Calculated properties

According to r²SCAN, Na5SiP3 [P21/c] has a 11 component of the elastic stiffness tensor in Voigt notation of 64.6 GPa, a 12 component of the elastic stiffness tensor in Voigt notation of 19.5 GPa, a 13 component of the elastic stiffness tensor in Voigt notation of 26.8 GPa, a 22 component of the elastic stiffness tensor in Voigt notation of 52.3 GPa, a 23 component of the elastic stiffness tensor in Voigt notation of 21.5 GPa and a 33 component of the elastic stiffness tensor in Voigt notation of 53.2 GPa.

At the r²SCAN level, KTlF4 [P31] shows a 11 component of the elastic stiffness tensor in Voigt notation of 89.7 GPa, a 12 component of the elastic stiffness tensor in Voigt notation of 42.8 GPa, a 13 component of the elastic stiffness tensor in Voigt notation of 36.6 GPa, a 33 component of the elastic stiffness tensor in Voigt notation of 86.5 GPa, a 44 component of the elastic stiffness tensor in Voigt notation of 18.2 GPa and a 14 component of the elastic stiffness tensor in Voigt notation of 2.6 GPa.

According to r²SCAN, Mg4Ag5In [P4/mmm, tetragonal] has a 11 component of the elastic stiffness tensor in Voigt notation of 85.3 GPa, a 12 component of the elastic stiffness tensor in Voigt notation of 63.3 GPa, a 13 component of the elastic stiffness tensor in Voigt notation of 63.5 GPa, a 33 component of the elastic stiffness tensor in Voigt notation of 92.3 GPa, a 44 component of the elastic stiffness tensor in Voigt notation of 45.9 GPa and a 66 component of the elastic stiffness tensor in Voigt notation of 49.4 GPa.

According to r²SCAN+U, rutile molybdenum dioxide [P42/mnm, tetragonal] has a 11 component of the elastic stiffness tensor in Voigt notation of 295 GPa, a 12 component of the elastic stiffness tensor in Voigt notation of 221 GPa, a 13 component of the elastic stiffness tensor in Voigt notation of 180 GPa, a 33 component of the elastic stiffness tensor in Voigt notation of 481 GPa, a 44 component of the elastic stiffness tensor in Voigt notation of 96.5 GPa and a 66 component of the elastic stiffness tensor in Voigt notation of 226 GPa.

According to r²SCAN, YZr2InN [P4/mmm] has a 11 component of the elastic stiffness tensor in Voigt notation of 194 GPa, a 12 component of the elastic stiffness tensor in Voigt notation of 131 GPa, a 13 component of the elastic stiffness tensor in Voigt notation of 73.7 GPa, a 33 component of the elastic stiffness tensor in Voigt notation of 183 GPa, a 44 component of the elastic stiffness tensor in Voigt notation of 59.4 GPa and a 66 component of the elastic stiffness tensor in Voigt notation of 42.6 GPa.

According to r²SCAN, TbCu2Si2 [I4/mmm, tetragonal] has a 11 component of the elastic stiffness tensor in Voigt notation of 228 GPa, a 12 component of the elastic stiffness tensor in Voigt notation of 57.6 GPa, a 13 component of the elastic stiffness tensor in Voigt notation of 87.4 GPa, a 33 component of the elastic stiffness tensor in Voigt notation of 217 GPa, a 44 component of the elastic stiffness tensor in Voigt notation of 96.4 GPa and a 66 component of the elastic stiffness tensor in Voigt notation of 70.1 GPa.

According to r²SCAN, Mn2Pt4Zn3 [C2/m, monoclinic] has a 44 component of the elastic stiffness tensor in Voigt notation of 63.5 GPa, a 55 component of the elastic stiffness tensor in Voigt notation of 54.9 GPa, a 66 component of the elastic stiffness tensor in Voigt notation of 82.5 GPa, a 15 component of the elastic stiffness tensor in Voigt notation of 35.0 GPa, a 25 component of the elastic stiffness tensor in Voigt notation of -6.0 GPa and a 35 component of the elastic stiffness tensor in Voigt notation of -20.8 GPa.

At the r²SCAN level, Pt4SiB [C2/m, monoclinic] shows a 44 component of the elastic stiffness tensor in Voigt notation of 17.0 GPa, a 55 component of the elastic stiffness tensor in Voigt notation of 27.4 GPa, a 66 component of the elastic stiffness tensor in Voigt notation of 38.9 GPa, a 15 component of the elastic stiffness tensor in Voigt notation of 35.9 GPa, a 25 component of the elastic stiffness tensor in Voigt notation of 23.7 GPa and a 35 component of the elastic stiffness tensor in Voigt notation of -13.7 GPa.

At the r²SCAN level, ScZn2Ga3 [Cmmm, orthorhombic] shows a 11 component of the elastic stiffness tensor in Voigt notation of 148 GPa, a 12 component of the elastic stiffness tensor in Voigt notation of 53.0 GPa, a 13 component of the elastic stiffness tensor in Voigt notation of 54.0 GPa, a 22 component of the elastic stiffness tensor in Voigt notation of 139 GPa, a 23 component of the elastic stiffness tensor in Voigt notation of 55.6 GPa and a 33 component of the elastic stiffness tensor in Voigt notation of 157 GPa.

At the r²SCAN+rVV10 level, Sn3Sb8 [R-3m, rhombohedral] shows a 11 component of the elastic stiffness tensor in Voigt notation of 90.9 GPa, a 12 component of the elastic stiffness tensor in Voigt notation of 18.5 GPa, a 13 component of the elastic stiffness tensor in Voigt notation of 28.9 GPa, a 33 component of the elastic stiffness tensor in Voigt notation of 50.6 GPa, a 44 component of the elastic stiffness tensor in Voigt notation of 38.4 GPa and a 14 component of the elastic stiffness tensor in Voigt notation of -20.8 GPa.

According to r²SCAN, Sc2TiCo5B2 [P4/mbm, tetragonal] has a 11 component of the elastic stiffness tensor in Voigt notation of 330 GPa, a 12 component of the elastic stiffness tensor in Voigt notation of 95.1 GPa, a 13 component of the elastic stiffness tensor in Voigt notation of 104 GPa, a 33 component of the elastic stiffness tensor in Voigt notation of 339 GPa, a 44 component of the elastic stiffness tensor in Voigt notation of 128 GPa and a 66 component of the elastic stiffness tensor in Voigt notation of 127 GPa.

According to r²SCAN, Ba2SrB6O12 [R-3c, rhombohedral] has a 11 component of the elastic stiffness tensor in Voigt notation of 140 GPa, a 12 component of the elastic stiffness tensor in Voigt notation of 56.3 GPa, a 13 component of the elastic stiffness tensor in Voigt notation of 25.3 GPa, a 33 component of the elastic stiffness tensor in Voigt notation of 45.6 GPa, a 44 component of the elastic stiffness tensor in Voigt notation of 6.6 GPa and a 14 component of the elastic stiffness tensor in Voigt notation of 4.8 GPa.

According to r²SCAN, In4P6N12S [Cm, monoclinic] has a 46 component of the elastic stiffness tensor in Voigt notation of 1.3 GPa.

At the r²SCAN level, Sc3RuB7 [Cmcm, orthorhombic] shows a 11 component of the elastic stiffness tensor in Voigt notation of 437 GPa, a 12 component of the elastic stiffness tensor in Voigt notation of 91.1 GPa, a 13 component of the elastic stiffness tensor in Voigt notation of 89.4 GPa, a 22 component of the elastic stiffness tensor in Voigt notation of 385 GPa, a 23 component of the elastic stiffness tensor in Voigt notation of 91.9 GPa and a 33 component of the elastic stiffness tensor in Voigt notation of 471 GPa.

At the r²SCAN level, La5Cu2Al [I4/mcm, tetragonal] shows a 11 component of the elastic stiffness tensor in Voigt notation of 61.9 GPa, a 12 component of the elastic stiffness tensor in Voigt notation of 38.0 GPa, a 13 component of the elastic stiffness tensor in Voigt notation of 30.4 GPa, a 33 component of the elastic stiffness tensor in Voigt notation of 49.2 GPa, a 44 component of the elastic stiffness tensor in Voigt notation of 16.0 GPa and a 66 component of the elastic stiffness tensor in Voigt notation of 15.1 GPa.

At the r²SCAN level, shandite-type Rh3In2S2 shows a 11 component of the elastic stiffness tensor in Voigt notation of 210 GPa, a 12 component of the elastic stiffness tensor in Voigt notation of 78.3 GPa, a 13 component of the elastic stiffness tensor in Voigt notation of 66.2 GPa, a 33 component of the elastic stiffness tensor in Voigt notation of 172 GPa, a 44 component of the elastic stiffness tensor in Voigt notation of 47.6 GPa and a 14 component of the elastic stiffness tensor in Voigt notation of -9.8 GPa.

According to r²SCAN, BaZrGe3O9 [P-6c2, hexagonal] has a 11 component of the elastic stiffness tensor in Voigt notation of 141 GPa, a 12 component of the elastic stiffness tensor in Voigt notation of 60.2 GPa, a 13 component of the elastic stiffness tensor in Voigt notation of 75.2 GPa, a 33 component of the elastic stiffness tensor in Voigt notation of 175 GPa and a 44 component of the elastic stiffness tensor in Voigt notation of 38.7 GPa.

According to r²SCAN+rVV10 and r²SCAN, CdZnTeSe [I212121, orthorhombic] has a 44 component of the elastic stiffness tensor in Voigt notation of 26.6 GPa, a 55 component of the elastic stiffness tensor in Voigt notation of 26.9 GPa and a 66 component of the elastic stiffness tensor in Voigt notation of 27.6 GPa.

According to r²SCAN, TaNb12Al3 [Pmmm, orthorhombic] has a 44 component of the elastic stiffness tensor in Voigt notation of 54.8 GPa, a 55 component of the elastic stiffness tensor in Voigt notation of 43.6 GPa and a 66 component of the elastic stiffness tensor in Voigt notation of 51.2 GPa.

At the r²SCAN level, HfZrAu [I4mm, tetragonal] shows a 11 component of the elastic stiffness tensor in Voigt notation of 207 GPa, a 12 component of the elastic stiffness tensor in Voigt notation of 81.3 GPa, a 13 component of the elastic stiffness tensor in Voigt notation of 110 GPa, a 33 component of the elastic stiffness tensor in Voigt notation of 175 GPa, a 44 component of the elastic stiffness tensor in Voigt notation of 74.2 GPa and a 66 component of the elastic stiffness tensor in Voigt notation of 47.1 GPa.

At the r²SCAN+U and HSE06 level, MgFe2PdO6 [R3, rhombohedral] shows a 11 component of the elastic stiffness tensor in Voigt notation of 326 GPa, a 12 component of the elastic stiffness tensor in Voigt notation of 152 GPa, a 13 component of the elastic stiffness tensor in Voigt notation of 142 GPa, a 33 component of the elastic stiffness tensor in Voigt notation of 289 GPa, a 44 component of the elastic stiffness tensor in Voigt notation of 99.0 GPa and a 14 component of the elastic stiffness tensor in Voigt notation of 2.2 GPa.

At the r²SCAN level, Sc4NS3 [Cmmm, orthorhombic] shows a 44 component of the elastic stiffness tensor in Voigt notation of 72.5 GPa, a 55 component of the elastic stiffness tensor in Voigt notation of 112 GPa and a 66 component of the elastic stiffness tensor in Voigt notation of 65.8 GPa.

According to r²SCAN, V2FeRh3 [Cmmm, orthorhombic] has a 11 component of the elastic stiffness tensor in Voigt notation of 297 GPa, a 12 component of the elastic stiffness tensor in Voigt notation of 169 GPa, a 13 component of the elastic stiffness tensor in Voigt notation of 178 GPa, a 22 component of the elastic stiffness tensor in Voigt notation of 303 GPa, a 23 component of the elastic stiffness tensor in Voigt notation of 164 GPa and a 33 component of the elastic stiffness tensor in Voigt notation of 353 GPa.

At the r²SCAN+U level, Mg2MnNbO6 [P1, triclinic] shows a 11 component of the elastic stiffness tensor in Voigt notation of 316 GPa, a 12 component of the elastic stiffness tensor in Voigt notation of 130 GPa, a 13 component of the elastic stiffness tensor in Voigt notation of 109 GPa, a 22 component of the elastic stiffness tensor in Voigt notation of 272 GPa, a 23 component of the elastic stiffness tensor in Voigt notation of 97.9 GPa and a 33 component of the elastic stiffness tensor in Voigt notation of 276 GPa.

According to r²SCAN, SrMgPt2Si2 [P-3m1, trigonal] has a 11 component of the elastic stiffness tensor in Voigt notation of 200 GPa, a 12 component of the elastic stiffness tensor in Voigt notation of 88.0 GPa, a 13 component of the elastic stiffness tensor in Voigt notation of 58.4 GPa, a 33 component of the elastic stiffness tensor in Voigt notation of 125 GPa, a 44 component of the elastic stiffness tensor in Voigt notation of 35.5 GPa and a 14 component of the elastic stiffness tensor in Voigt notation of 7.6 GPa.

According to r²SCAN+U, SrCo(CO3)2 [P-1, triclinic] has a 11 component of the elastic stiffness tensor in Voigt notation of 185 GPa, a 12 component of the elastic stiffness tensor in Voigt notation of 83.0 GPa, a 13 component of the elastic stiffness tensor in Voigt notation of 66.3 GPa, a 22 component of the elastic stiffness tensor in Voigt notation of 185 GPa, a 23 component of the elastic stiffness tensor in Voigt notation of 67.2 GPa and a 33 component of the elastic stiffness tensor in Voigt notation of 99.1 GPa.

At the r²SCAN+rVV10 level, InSeS [P21/c] shows a 46 component of the elastic stiffness tensor in Voigt notation of 0.3 GPa.

At the r²SCAN level, Cu2ZnSiSe2S2 [C2] shows a 44 component of the elastic stiffness tensor in Voigt notation of 46.9 GPa, a 55 component of the elastic stiffness tensor in Voigt notation of 31.9 GPa, a 66 component of the elastic stiffness tensor in Voigt notation of 48.0 GPa, a 15 component of the elastic stiffness tensor in Voigt notation of -13.2 GPa, a 25 component of the elastic stiffness tensor in Voigt notation of 0.3 GPa and a 35 component of the elastic stiffness tensor in Voigt notation of 11.0 GPa.

At the r²SCAN+rVV10 level, La6IrTe2 [P-62m, hexagonal] shows a 11 component of the elastic stiffness tensor in Voigt notation of 87.4 GPa, a 12 component of the elastic stiffness tensor in Voigt notation of 40.0 GPa, a 13 component of the elastic stiffness tensor in Voigt notation of 31.8 GPa, a 33 component of the elastic stiffness tensor in Voigt notation of 90.6 GPa and a 44 component of the elastic stiffness tensor in Voigt notation of 35.7 GPa.

According to r²SCAN+U, Ba3FeO5 [Pnma, orthorhombic] has a 44 component of the elastic stiffness tensor in Voigt notation of 23.7 GPa, a 55 component of the elastic stiffness tensor in Voigt notation of 26.8 GPa and a 66 component of the elastic stiffness tensor in Voigt notation of 32.6 GPa.

According to r²SCAN+rVV10, GaAlS3 [Cmc21, orthorhombic] has a 44 component of the elastic stiffness tensor in Voigt notation of 7.5 GPa, a 55 component of the elastic stiffness tensor in Voigt notation of 45.6 GPa and a 66 component of the elastic stiffness tensor in Voigt notation of 16.8 GPa.

According to r²SCAN, Sr4CaTa3O12 [Im-3m, cubic] has a 11 component of the elastic stiffness tensor in Voigt notation of 328 GPa, a 12 component of the elastic stiffness tensor in Voigt notation of 78.3 GPa and a 44 component of the elastic stiffness tensor in Voigt notation of 63.2 GPa.